Calculated properties

With HSE06 + spin-orbit coupling, we obtain for holes in MgZnSi2As4 (I-4) a S (900 K, doping 1e+18 cm⁻³) of 656 uV/K, a S (900 K, doping 1e+19 cm⁻³) of 459 uV/K, a S (900 K, doping 1e+20 cm⁻³) of 275 uV/K and a S (900 K, doping 1e+21 cm⁻³) of 130 uV/K.

With r²SCAN+rVV10, we obtain for monoclinic C₃H₉ClOPdS (P2₁/c) an O 2p PDOS per atom integrated over occupied states of 4.8, a band center ε_2p − E_VBM of occupied O states of -3.15 eV, a S 3p PDOS per atom integrated over occupied states of 2.4, a band center ε_3p − E_VBM of occupied S states of -6.11 eV, a Cl 3p PDOS per atom integrated over occupied states of 5.5 and a band center ε_3p − E_VBM of occupied Cl states of -2.61 eV.

With vdW-DF2, we obtain for PbSnMgTe3 (Imm2) a volume of 35 Å³ per atom.

With DFT-r2SCAN, we obtain for orthorhombic Cu5 Zn1 (Cmmm) an imaginary dielectric function ε2 (interband only) at 3 eV of 6.0 and an imaginary dielectric function ε2 (interband only) at 5 eV of 7.0.

Calculations on substitutional aluminum on the hafnium site neighboring substitutional lanthanum on the zirconium site in hafnium zirconate (HfZrO₄) (Pc) (ordered mixed crystal) with DFT-r2SCAN (remark: Al_Hf–La_Zr(0) can rearrange into a lower defect; the host may rearrange around Al_Hf–La_Zr(0); Al_Hf–La_Zr can rearrange into a lower defect) yield a metastable E(0/−1) - E_VBM of 0.80 eV.

Calculations on tetragonal P2 S6 Zr1 (P4₂/m) with DFT-r2SCAN yield an electron effective mass m* of 0.92 m_e.

With DFT-HSE06, we obtain for Ag4TiTe4 (I-42m) a calculated Eg^dir of 1.854 eV.

With DFT-PBEsol, we obtain for rhombohedral C3 Nb2 W2 (R3m) a lowest ω_opt(Γ) (< 0 if imaginary) of 84.43 cm⁻¹, a phonon-limited basal-plane resistivity at 300 K of 38.26 μΩ·cm, a ρc (phonon-limited, 300 K) of 73.22 μΩ·cm, a dimensionless electron–phonon coupling λel-ph of 0.607 and an electron mean free path at 300 K of 3.451 nm.

Calculations on monoclinic Be2 F6 Na1 Tl1 (C2/c) with DFT-r2SCAN yield an energy above the hull (EAH) of 17 meV atom⁻¹, an E_coh of 4.71 eV per atom, a ρ_calc of 4.60 g/cm^3 and a SOC-corrected formation energy of -3.083 eV per atom.

With DFT-r2SCAN, we obtain for LiTa2Ru3 (P4/mmm) a Ta 5d PDOS per atom integrated over occupied states of 3.8, an EF-referenced center of mass of the occupied Ta 5d partial DOS of -3.26 eV, a Ru 4d PDOS per atom integrated over occupied states of 7.4 and an EF-referenced center of mass of the occupied Ru 4d partial DOS of -2.61 eV.

With r²SCAN+U+rVV10, we obtain for cubic C₃H₃MnNaO₆ (P2₁3) a site-averaged Mn spin moment (incl. induced contributions) of 5 μ_B.

With r²SCAN+rVV10, we obtain for monoclinic Cl2 Cs2 I4 Np1 (C2/m) an effective hole mass 14° away from the [101] direction of 1.6 m_e, a hole effective mass along the b axis of 3.0 m_e and an effective hole mass 23° away from the [10−1] direction of 4.0 m_e.

Calculations on tetragonal Ca1 Pt2 Si2 (P4/nmm) with DFT-r2SCAN yield a Vzz(Ca) of 1.20 ×10²¹ V/m², a (Vxx − Vyy)/Vzz at the Ca site of 0.00, a size of the Ca NMR quadrupolar coupling CQ of 1.19 MHz and a frequency of the uppermost Ca NQR line of 0.255 MHz.

With DFT-HSE06, we obtain for substitutional gold on the zirconium site in amorphous Zr–O (33.3 at.% Zr and 66.7 at.% O) (site-to-site average) (remark: this method missed its lab check; a learned potential made the glass) an unrelaxed charge transition level from E_VBM, 0 → -1 in the 0 geometry of 2.42 eV, an energy separation from the vertical 0 → -1 level up to the conduction band edge of 2.79 eV, an unrelaxed charge transition level from E_VBM, -1 → -2 in the -1 geometry of 4.45 eV, an energy separation from the vertical -1 → -2 level up to the conduction band edge of 0.76 eV, an unrelaxed charge transition level from E_VBM, -2 → -1 in the -2 geometry of 1.47 eV and an energy separation from the vertical -2 → -1 level up to the conduction band edge of 3.73 eV.

With DFT-HSE06, we obtain for RbTaF3 (Pm-3m) (-1.5% biaxial strain in the (001) plane) (remark: doubtful) a strain-induced change in total energy of 1.278 meV atom⁻¹.

With r²SCAN shifted to the HSE06 gap, we obtain for Ti2O(PO4)2·2H2O (P-1) a refractive index extrapolated to infinite wavelength of 1.79, a clamped-ion dielectric permittivity ε(∞) of 3.20, a refractive index n (λ = 589 nm) of 1.83, a long-wavelength refractive-index anisotropy of 0.095, a 589 nm birefringence of 0.111 and an Abbe number of 25.

Calculations on AgBi3Se5 (C2/m) with r²SCAN+rVV10 yield a pressure coefficient of the band gap dE_g/dP of -16.8 meV/GPa, a calculated bandgap volume deformation potential αV of 0.74 eV, a calculated logarithmic volume derivative of the minimum direct bandgap of 1.12 eV and a B of 44.3 GPa.

Calculations on hexagonal Co2 Ge1 La1 (P6₃/mmc) with DFT-r2SCAN yield a CIELAB lightness L* of 77, an a* of 2, a b* of 7 and a C* value in CIELAB color space of 8.

Calculations on monoclinic C₅H₁₁CoNO₇S (P2₁) with r²SCAN+rVV10 and HSE06 yield a maximum squared thickness-shear coupling factor of 0.8 %, a max. e31,f (clamped film) of 0.09 C/m2 and a largest energy harvesting figure of merit e31,f²/ε of 0.2 GPa.

Calculations on trigonal Na1 Ni2 S3 (P-3m1) with DFT-r2SCAN yield a VB1–VB2 splitting of 0.02 eV.

With DFT-r2SCAN, we obtain for hexagonal Al1 Mn1 Pt1 (P6₃/mmc) a magnetic moment of 1.3 Bohr magnetons per atom.

Calculations on orthorhombic Co1 Fe4 Ni3 (Fmm2) with SevenNet-l3i5 (machine-learned potential) (remark: not the ground state) yield an E_form of -0.1 eV per atom.

Calculations on tetragonal Nb21 S8 (I4/m) with DFT-r2SCAN yield a 16 component of the elastic stiffness tensor in Voigt notation of -3.3 GPa.

With r²SCAN+rVV10, we obtain for triclinic C₁₈H₂₄K₂O₈S₂ (P-1) an energy above the hull (EAH) of 119 meV atom⁻¹, an E_coh of 4.67 eV per atom and a ρ_calc of 1.63 g/cm^3.